First-principles data

When the Wᵢ defect in Sr₃WN₄ (Pmn2₁) is calculated with HSE06 (remark: further charges may be stable), the ε(+4/+2) − Ev is 0.79 eV, the Ec − ε(+4/+2) is 2.34 eV, the ε(+2/+1) − Ev is 1.88 eV, the Ec − ε(+2/+1) is 1.25 eV, the ε(+1/0) − Ev is 2.42 eV and the Ec − ε(+1/0) is 0.71 eV.

We ran HSE06 on the C_O–V_O pair in bixbyite In₂O₃ (remark: C_O–v_O(+6) may not be converged; the host may rearrange around C_O–v_O(+4)) and found that its ε(+6/+4) − Ev is 1.50 eV and its Ec − ε(+6/+4) is 1.10 eV.

When the Ge_Sb defect in ScGeSbO₆ (P4₂nm) is calculated with HSE06 (remark: further charges may be stable), the ε(0/-1) − Ev is 0.67 eV and the Ec − ε(0/-1) is 3.12 eV.

When the V_In defect in InSiSe₃ (P3̄1m) is calculated with HSE06 (remark: further charges may be stable), the ε(-2/-3) − Ev is 1.20 eV and the Ec − ε(-2/-3) is 0.43 eV.

When the La_Ba defect in Ba₂InNbO₆ (Fm3̄m) is calculated with HSE06 (remark: further charges may be stable), the ε(+1/0) − Ev is 4.35 eV and the Ec − ε(+1/0) is 0.77 eV.

When the V_O defect in Ba₃MoO₆ (C2/m) (Wyckoff 4i, at 0.3 0 0.2 in direct coordinates) is calculated with r2SCAN with HSE06 band edges (remark: further charges may be stable; The perfect crystal gains by a distortion that a defect or a carrier set off in another calculation, so it is probably unstable at 0 K, and these numbers are for the undistorted form), the ε(+2/+1) − Ev is 3.08 eV and the Ec − ε(+2/+1) is 0.23 eV.

When the V_Nb defect in B-Nb₂O₅ (C2/c) is calculated with HSE06 (remark: further charges may be stable), the ε(-1/-5) − Ev is 2.36 eV and the Ec − ε(-1/-5) is 1.74 eV.

We ran r2SCAN+rVV10 with HSE06 band edges on the Ga_Be defect in α-BeI₂ and found that its ε(+1/0) − Ev is 2.11 eV, its Ec − ε(+1/0) is 2.67 eV, its ε(0/-1) − Ev is 2.33 eV and its Ec − ε(0/-1) is 2.45 eV.

When Cl on O's site in dolomite CaMg(CO3)2 (R-3) is calculated with HSE06, the ε(+1/0) − Ev is 4.47 eV, the Ec − ε(+1/0) is 2.74 eV, the ε(0/-1) − Ev is 4.64 eV and the Ec − ε(0/-1) is 2.57 eV.

When the Fe_Li defect in Li₃AlN₂ (Ia3̄) is calculated with HSE06, the ε(+2/+1) − Ev is 1.03 eV, the Ec − ε(+2/+1) is 3.12 eV, the ε(+1/0) − Ev is 3.02 eV and the Ec − ε(+1/0) is 1.13 eV.

When Be on Al's site next to Mg on Al's site in wurtzite AlN (P63mc) is calculated with r2SCAN, the ε(+1/0) − Ev is -0.22 eV, the ε(0/-1) − Ev is 0.27 eV and the ε(-1/-2) − Ev is 1.20 eV.

When the Mo_Si defect in sinoite (Si₂ON₂) is calculated with DD-RSH-CAM, the ε(+2/+1) − Ev is 1.57 eV, the Ec − ε(+2/+1) is 6.56 eV, the ε(+1/0) − Ev is 2.99 eV, the Ec − ε(+1/0) is 5.14 eV, the ε(0/-1) − Ev is 5.90 eV and the Ec − ε(0/-1) is 2.23 eV.

When the Nb_Si defect in 3C-SiC (F4̄3m) is calculated with DD-RSH-CAM (remark: further charges may be stable), the ε(+1/0) − Ev is 2.33 eV and the Ec − ε(+1/0) is 0.13 eV.

We ran DD-RSH-CAM on Se on Te's site in skippenite (Bi2TeSe2) (R-3m) and found that its ε(+2/0) − Ev is 0.14 eV and its Ec − ε(+2/0) is 0.94 eV.

When Zn vacancy in CaZn2Sb2 (P-3m1) is calculated with r2SCAN+rVV10 with HSE06 band edges, the ε(0/-1) − Ev is 0.01 eV, the Ec − ε(0/-1) is 0.49 eV, the ε(-1/-2) − Ev is 0.04 eV and the Ec − ε(-1/-2) is 0.47 eV.

When the V_P defect in Li₃P₇ (P2₁2₁2₁) (4a (0.03, 0.94, 0.57)) is calculated with r2SCAN with HSE06 band edges (remark: further charges may be stable), the ε(+1/-1) − Ev is 1.27 eV, the Ec − ε(+1/-1) is 1.27 eV, the ε(-1/-2) − Ev is 1.69 eV, the Ec − ε(-1/-2) is 0.85 eV, the ε(-2/-3) − Ev is 2.20 eV and the Ec − ε(-2/-3) is 0.34 eV.

We ran HSE06 on interstitial S in Mg5SeS4 (I4/mmm) and found that its ε(+2/+1) − Ev is 0.02 eV, its Ec − ε(+2/+1) is 3.49 eV, its ε(+1/0) − Ev is 0.58 eV, its Ec − ε(+1/0) is 2.94 eV, its ε(0/-2) − Ev is 3.48 eV and its Ec − ε(0/-2) is 0.03 eV.

When the Si_O defect in O₆₀Y₄₀ glass (averaged over sites) is calculated with r2SCAN (remark: the same calculation in HSE06 failed its lab check; a learned potential made the glass), the ε(+2/+1) − Ev is 2.86 eV, the ε(+1/0) − Ev is 2.55 eV, the ε(0/-1) − Ev is 3.37 eV, the ε(-1/-2) − Ev is 3.26 eV, the ε(+2/0) − Ev is 2.70 eV and the ε(0/-2) − Ev is 3.31 eV.

When the Hᵢ defect in perovskite KMgF₃ (Pm3̄m) is calculated with DD-RSH-CAM (remark: further charges may be stable), the ε(+1/-1) − Ev is 9.78 eV and the Ec − ε(+1/-1) is 4.25 eV.

When the V_Hf defect in CdI2-type HfS₂ is calculated with HSE06, the ε(+2/0) − Ev is 0.30 eV, the Ec − ε(+2/0) is 1.56 eV, the ε(0/-2) − Ev is 1.19 eV, the Ec − ε(0/-2) is 0.67 eV, the ε(-2/-4) − Ev is 1.86 eV and the Ec − ε(-2/-4) is 0.00 eV.

When V on Y's site in tetragonal YOF (P4/nmm) is calculated with DD-RSH-CAM, the ε(-1/-2) − Ev is 7.58 eV, the ε(-2/-3) − Ev is 7.84 eV, the Ec − ε(-2/-3) is 0.57 eV, the ε(-3/-4) − Ev is 7.90 eV and the Ec − ε(-3/-4) is 0.50 eV.

When the Tl_Pb defect in β-PbO (Pbcm) is calculated with HSE06, the ε(+1/-1) − Ev is 0.98 eV and the Ec − ε(+1/-1) is 1.97 eV.

When Sb on Ge's site in Ge3SiO8 (P3221) (site 3a at 0.27 0 2/3) is calculated with r2SCAN with HSE06 band edges, the ε(+1/0) − Ev is 3.72 eV, the Ec − ε(+1/0) is 2.13 eV, the ε(0/-1) − Ev is 3.82 eV and the Ec − ε(0/-1) is 2.03 eV.

We ran r2SCAN with HSE06 band edges on the Nb_Zr defect in ZrOS (P2₁3) and found that its ε(0/-1) − Ev is 2.60 eV and its Ec − ε(0/-1) is 0.94 eV.

We ran HSE06 on N on O's site in Ba3(VO)2(PO4)4 (P-1) (site 2i at 0.05 0.48 0.13) and found that its ε(+3/+2) − Ev is 0.29 eV, its Ec − ε(+3/+2) is 2.93 eV, its ε(+2/+1) − Ev is 1.35 eV, its Ec − ε(+2/+1) is 1.87 eV, its ε(+1/-1) − Ev is 2.11 eV and its Ec − ε(+1/-1) is 1.11 eV.

When the La_Ba defect in BaCaMgSbP (Cmc2₁) is calculated with HSE06, the ε(+1/0) − Ev is 1.28 eV and the Ec − ε(+1/0) is 0.02 eV.

We ran HSE06 on the F_O defect in Li₄UO₅ (I4/m) (Wyckoff site 8h, x = 0.09, y = 0.71, z = 0) and found that its ε(+1/0) − Ev is 2.42 eV and its Ec − ε(+1/0) is 1.62 eV.

When Si on B's site in Pr2MoB2O9 (P-1) (site 2i at 0.24 0.75 0.84) is calculated with r2SCAN with HSE06 band edges (remark: 4f levels left out), the ε(+1/0) − Ev is 3.41 eV and the Ec − ε(+1/0) is 1.33 eV.

When the As_In defect in InAl₂As₃ (Cc) is calculated with r2SCAN+rVV10 with HSE06 band edges, the ε(-1/-2) − Ev is 2.04 eV and the Ec − ε(-1/-2) is 0.00 eV.

When the V_Cu defect in Cu₃In₂GaSe₆ (C2) (2a (0, 0, 0)) is calculated with DD-RSH-CAM, the ε(0/-1) − Ev is 0.04 eV and the Ec − ε(0/-1) is 1.34 eV.

When Pr on Ga's site in Ga2GeSe (I-42d) is calculated with r2SCAN with HSE06 band edges (remark: 4f levels left out), the ε(+2/+1) − Ev is 0.23 eV, the Ec − ε(+2/+1) is 0.96 eV, the ε(+1/0) − Ev is 0.34 eV and the Ec − ε(+1/0) is 0.86 eV.

When the V_Cu defect in Cu₂GaAlSe₂S₂ (C2) (2a (0, 0, 0)) is calculated with r2SCAN with HSE06 band edges, the ε(0/-1) − Ev is 0.10 eV and the Ec − ε(0/-1) is 2.07 eV.